CdHg2Zn3Se6 (Pmm2, no. 25) by GW (G₀W₀@r2SCAN) => computed bandgap energy 1.02 eV
scheelite-type HfGeO4, hole transport by r2SCAN + spin-orbit coupling => peak τ-scaled power factor σS²/τ at room temperature 27 ×10¹⁰ W/(m K² s), peak τ-scaled power factor σS²/τ at 600 K 40 ×10¹⁰ W/(m K² s), peak τ-scaled power factor σS²/τ at 900 K 44 ×10¹⁰ W/(m K² s)
Ba4SnBi4 (P4_2/nmc, no. 137) by r2SCAN+rVV10 => occupied Bi 6s band centre relative to E_F -10.23 eV, electron occupation of the 6p subshell per bismuth atom 4.4, occupied Bi 6p band centre relative to E_F -1.40 eV
CsBi2Br7 (P-1, no. 2), (011) surface plane, top layer 2 Br, then CsBr, from the bulk band edges by HSE06 => valence band maximum below the vacuum level 7.20 eV
Rb2SrCdF6 (Fm-3m, no. 225) by HSE06 => computed bandgap energy 6.77 eV
C14H12IN3O6 (P-1, no. 2) by r2SCAN+rVV10 => principal component of the electric field gradient at the iodine site 104 ×10²¹ V/m², EFG asymmetry parameter η at the I site 0.09, absolute value of the nuclear quadrupole coupling constant of iodine 1731 MHz, position of the highest-frequency peak in the iodine NQR spectrum 518 MHz
NaAsTeO6 (P-31c, no. 163) by r²SCAN => electron occupation of the 4s subshell per arsenic atom 0.7, As 4s-band center vs. VBM (occupied states) -9.09 eV, electron occupation of the 4p subshell per arsenic atom 1.2, As 4p-band center vs. VBM (occupied states) -4.89 eV, electron occupation of the 5s subshell per tellurium atom 0.8, Te 5s-band center vs. VBM (occupied states) -9.28 eV
ZnSiSb2 (I-42d), Sb on Zn's site by r2SCAN+rVV10 with HSE06 band edges (remark: further charges may be stable) => unpaired electron count at charge +2 1, unpaired electron count at charge +1 0.00, unpaired electron count at charge -1 0.00, unpaired electron count at charge -3 0.00
In2Ti2O7 (C2/m, no. 12) by r2SCAN shifted to the HSE06 gap => refractive index in the long-wavelength limit 1.98, high-frequency dielectric constant ε_∞ 3.91, RI at 589 nm 2.02, long-wavelength birefringence 0.058, 589 nm birefringence 0.066, ν_d 29
LaCuAuSn2 (P4/nmm, no. 129) by r²SCAN => d_NN(Cu–Sn) 2.52 Å, d_NN(Au–Sn) 2.76 Å, d_NN(La–Sn) 3.46 Å
R-3m RbLaSe2(11-20) on Fm-3m SrO(100) by r2SCAN+rVV10 => work of separation 0.60 J/m², minimum interfacial distance 2.28 Å, dipole potential step across the interface 1.35 eV
Mg10N4SeS3 (P1) by HSE06 => formation energy -0.99 eV atom⁻¹
Hf3ZrSb2As2 (P-3m1, no. 164), -1.5% biaxial strain in the (10-10) plane by PBEsol (remark: doubtful: the average over energy may be far from the value at the Fermi level itself, and can even change the other way) => N(E) within ~0.4 eV of E_F 0.271 states/eV per atom
amorphous HfO2-Ta2O5-Al2O3-ZrO2 (16.4 mol% Ta2O5, 10.1 mol% ZrO2 and 9.4 mol% Al2O3, balance HfO2) by r2SCAN+rVV10 (remark: a learned potential made the glass) => density ρ 8.001 g/cm^3, tensile modulus 130.239 GPa, average cation coordination number 6.100, average bond distance 2.048 Å, energy of formation -3.452 eV atom⁻¹
ordered Ga0.25Al0.75P (P-43m, no. 215), conduction electrons by HSE06 + spin-orbit coupling => S at carrier concentration 1e+18 cm⁻³ and T = 900 K -640 μV K⁻¹, S at carrier concentration 1e+19 cm⁻³ and T = 900 K -442 μV K⁻¹, S at carrier concentration 1e+20 cm⁻³ and T = 900 K -250 μV K⁻¹, S at carrier concentration 1e+21 cm⁻³ and T = 900 K -101 μV K⁻¹
LaAsSe (Cmce, no. 64) by r2SCAN+rVV10 => total solar absorptance of an opaque surface 60 %, luminous transmittance of a 10 nm thick film 50 %, spectral extent of optical hyperbolicity 0.00 eV, mean interband ε″ (800–2500 nm) 15
MnFePt2Ni4 (P-4m2, no. 115), 1 + 1 superlattice by PBEsol => N(E) within ~0.4 eV of E_F 1.304 states/eV per atom, near-E_F spin polarization -3.19 %, maximum atom-resolved spin moment 3.053 Bohr magnetons
Ba2CN2BrI (Cm, no. 8), S_N defect (site 1 of 2), 1 in 8 by r²SCAN => net spin magnetic moment per cell 0.999 Bohr magnetons, maximum atom-resolved spin moment 0.198 Bohr magnetons
Sr4Hf3SnO12 (P-1), N on O's site, site 2i at 0.22 0.28 0.46, in the growth that favours it most by r2SCAN with HSE06 band edges => defect formation enthalpy with the Fermi energy at midgap 2.21 eV
NaAgZrCl6 (P-31c, no. 163) by r2SCAN+rVV10 => E above hull 7 meV/atom, E_coh 3.85 eV atom⁻¹, density ρ 3.18 g/cm^3
Sc11Nb3O24 (P1, no. 1), Er_Sc defect, site 1a at 0.04 0.39 0.57, in the growth that favours it most by r2SCAN with HSE06 band edges (remark: further charges may be stable) => energy of formation for net charge 0 with the electron chemical potential at the VBM 0.56 eV
NaOsF6 (Fm-3m, no. 225) by r²SCAN => energy separation to the next valence band of the same spin 0.01 eV
RaCmCl5 (C2/c, no. 15) by r2SCAN+rVV10 => E_coh 4.56 eV atom⁻¹, density ρ 5.74 g/cm^3, M_tot 7 μB per formula unit, spin-orbit-corrected formation energy per atom -2.780 eV atom⁻¹
GaAlO3 (Pna21), Ga on Al's site, site 4a at 0.19 0.16 0.41, in the growth that favours it most by r2SCAN with HSE06 band edges => energy of formation for net charge 0 with the electron chemical potential at the VBM 0.05 eV